Formula; Symmetry; Theory; Remark; Result
Na2ZnO2; P21/c, #14; SevenNet-l3i5 (machine-learned potential); -; unit cell volume (Z = 4) 273.4 Å³
LiCo2F6; P312, #149; r²SCAN+U; -; cell volume V (9 atoms) 93.96 Å³
Ni4ZnAl3; P4/mmm, #123; DFT (r2SCAN); -; "volume of the conventional unit cell 93.52 Å³; number of formula units Z 1"
Sr2BiH2; I4/mmm; BEEF-vdW; -; volume of the unit cell (10 atoms) 244.4 Å³
K2PdS2; Pbam; DFT (r2SCAN); -; cell volume V (10 atoms) 244.3 Å³
C15 ScAl2; Fd-3m, #227; DFT (r2SCAN); -; "unit cell volume (Z = 8) 431.4 Å³; volume per atom 17.98 Å³"
Cu3Se4; R-3m, #166; optB86b-vdW; -; "unit-cell volume (hexagonal axes) 429.4 Å³; number of atoms in the cell 21"
NbCoGe; F-43m, #216; DFT-PBEsol; -; "volume of the unit cell 179.4 Å³; number of formula units Z 4"
ScCo3; Pm-3m, #221; DFT (r2SCAN); -; volume of the unit cell (4 atoms) 51.36 Å³
K3P; P-3c1, #165; DFT (r2SCAN); -; "unit cell volume 838.8 Å³; number of atoms in the cell 24"
Cs2KTiF6; Fm-3m; DFT (r2SCAN); -; "unit cell volume 752.2 Å³; number of formula units Z 4"
PtCu2; P-3m1, #164; EAM (force field); -; unit-cell volume (Z = 1) 37.34 Å³
CsAcSeTe; R3m, #160; MS-B86bl; -; volume of the conventional unit cell (hexagonal axes, 12 atoms) 524.4 Å³
ScMgB; P-3m1; DFT (r2SCAN); -; "volume of the unit cell 199.6 Å³; number of formula units Z 4"
Ba2YCr3O7; Pmmm, #47; r²SCAN+U; -; "volume of the conventional unit cell 175.2 Å³; number of formula units Z 1; volume per atom 13.48 Å³"
La2Ru; P42/mnm; DFT (r2SCAN); -; "unit cell volume 192.5 Å³; number of atoms in the cell 6"
LaRu2Si2N; I4/mmm; DFT (r2SCAN); -; "volume of the unit cell 192.4 Å³; number of atoms in the cell 12"
TaMoIr2; Cmmm, #65; DFT (LDA); -; "unit cell volume 118.3 Å³; number of formula units Z 2; volume per atom 14.78 Å³"
CuSn3O4; I4mm; rev-vdW-DF2; doubtful; conventional cell volume (Z = 2) 278.9 Å³
Ge3N4; P-43m, #215; DFT (r2SCAN); -; "volume of the conventional unit cell 81.69 Å³; number of formula units Z 1"
B2 AuY; Pm-3m; PET-MAD-S 1.6 (machine-learned potential); -; "cell volume (2 atoms) 46.61 Å³; volume per atom 23.31 Å³"
Sc4PAs3; Cmmm, #65; DFT (r2SCAN); -; "conventional cell volume (16 atoms) 321.2 Å³; volume per atom 20.08 Å³"
Pd6Cu2Zn; Fmmm, #69; hybrid DFT (HSE06); -; "unit cell volume (Z = 4) 508.7 Å³; volume per atom 14.13 Å³"
famatinite Cu3SbS4; I-42m, #121; DFT (r2SCAN); -; conventional cell volume (16 atoms) 309.9 Å³